HSE06 + spin-orbit coupling gives hole transport in LiAsSe2 [Cc] a Seebeck coefficient (1e+18 cm⁻³ doping, 900 K) of 680 uV/K, a Seebeck coefficient (1e+19 cm⁻³ doping, 900 K) of 525 uV/K, a Seebeck coefficient (1e+20 cm⁻³ doping, 900 K) of 329 uV/K and a Seebeck coefficient (1e+21 cm⁻³ doping, 900 K) of 148 uV/K. DFT (PBEsol) gives NaCl-type CdSe (+1.2% biaxial strain in the (110) plane) a frequency of the lowest Γ-point optical mode (negative values denote imaginary frequencies) of 79.73 cm-1. r2SCAN+rVV10 gives ZrPu2K3S6 [C2/m] a magnitude of the Pu spin magnetic moment with spin-orbit coupling of 4.67 μB, a magnitude of the Zr spin magnetic moment with spin-orbit coupling of 0.27 μB and a net μ_spin (SOC) of 10.68 μB per formula unit. HSE06 hybrid DFT gives BaCaTe2 [Pmmn] a calculated E_gap of 2.21 eV. HSE06 hybrid DFT predicts that CuFe2Ca3O8 [Pmmm] has a calculated E_gap of 0.00 eV. r2SCAN meta-GGA predicts that Ba3BiB3O9 [R-3] (at 300 K) has a κL of 0.98 W/m·K, an isotope-pure lattice thermal conductivity (LTC) of 0.99 W/m·K, a phonon thermal conductivity κph in grains of size 100 nm of 0.91 W/m·K, a lattice thermal diffusivity αL of 0.49 mm²/s, a constant-volume heat capacity of 2.01 MJ/(m³ K) and a mode-heat-capacity-weighted average anharmonic linewidth as a percentage of frequency of 7.2. r2SCAN+rVV10 predicts that Bi3CuBa [Pmn2_1] has a CIE 1976 lightness of 79, an a* coordinate in CIELAB color space of 2, a CIE b* of 4 and a C* of 5. r2SCAN meta-GGA gives Ga4Dy3 [Immm] a rigidity modulus of 53 GPa and a Young modulus of 130 GPa. r2SCAN meta-GGA predicts that the (11-1) surface of fergusonite LuNbO4 [C2/c] (ending in O over Lu, from the bulk band edges) has a surface electron affinity (EA) of 1.96 eV. DFT (PBEsol) predicts that Ir substituting for In in InGaS3 [P61] (1 in 6) has an energy of substitution of 1.94 eV. r2SCAN meta-GGA predicts that Ir2RhMg5 [Pbam] has a volume-normalized absorption cross section of a small nanosphere in water (400–700 nm) of 21 μm²/μm³ and a volume-normalized absorption cross section of a small nanosphere in water (700–1350 nm) of 4.4 μm²/μm³. r2SCAN+SOC gives AuLuSrS3 [Cmcm] a calculated E_gap of 2.04 eV. AMSET without the carriers' screening of phonons (r2SCAN's bands fitted to HSE06's, with spin-orbit coupling) gives NbTaRaSe4 [Pbcm] (temperature: 600, bands: hse06, carriers: holes, doping: 19) a hole mobility at 600 K (AMSET) of 37 cm²/Vs, an AMSET hole mobility along the second-best axis at 600 K of 49 cm²/Vs, a relative contribution of polar optical phonons to hole scattering in the pure crystal at 600 K of 95 %, a hole POP scattering rate at 600 K (undoped crystal) of 88.6 per ps, a μp from AMSET at 600 K and 10¹⁹ holes/cm³ of 32 cm²/Vs and a p-type conductivity at p = 10¹⁹ cm⁻³ and 600 K (AMSET) of 51 S/cm. r2SCAN meta-GGA predicts that a (110) slab of CaSeO4 [Cmce] (O-terminated, with O and CaSe beneath) has an E_surf of 0.52 J/m2. r2SCAN shifted to the HSE06 gap predicts that YAlTeO6 [P-31c] has a n(E ⊥ c) at 589 nm of 1.86 and a refractive index for 589 nm light polarised parallel to the c-axis of 1.82. r2SCAN+rVV10 gives TiS2(0001) grown on BeP2(11-1) a work of separation per unit area of 0.74 J/m2, a smallest cross-interface atomic separation of 2.07 angstrom and an interfacial dipole of 1.66 eV. r2SCAN meta-GGA predicts that Ru3WTi3 [R-3] has a net magnetization of 0.00 μB per atom. r2SCAN meta-GGA gives Co4MnNb [F-43m] a cell volume per atom of 12.4 Å³/atom. r2SCAN meta-GGA predicts that CoMnScC2 [I-4m2] has a net magnetization of 0.00 μB per atom. r2SCAN meta-GGA gives AlNbHf10Sb4 [I422] a ρλ product along the least favorable axis of 31.8 ×10⁻¹⁶ Ω m². r2SCAN meta-GGA predicts that Sc2Au3Ga5 [Cmc21] has a calculated E_gap of 0.00 eV. r2SCAN meta-GGA predicts that GaZnRh4Fe2 [P4/mmm] has a Fermi-level DOS projected onto Fe 3d orbitals (per eV per Fe atom) of 0.063, a Fermi-level DOS projected onto Rh 4d orbitals (per eV per Rh atom) of 0.094, a Fermi-level DOS projected onto Zn 3d orbitals (per eV per Zn atom) of 0.006, a Fermi-level DOS projected onto Ga 4s orbitals (per eV per Ga atom) of 0.018 and a Fermi-level DOS projected onto Ga 4p orbitals (per eV per Ga atom) of 0.093. r2SCAN+rVV10 gives Ba6Pd2Cu [C2/m] a ρλ product along the least favorable axis of 34.0 ×10⁻¹⁶ Ω m² and a charge-current spin polarization Pj of 29 %. r2SCAN+rVV10 gives Sr3Ba2Sb4 [P2_1/c] an elastic modulus c46 of 5.0 GPa.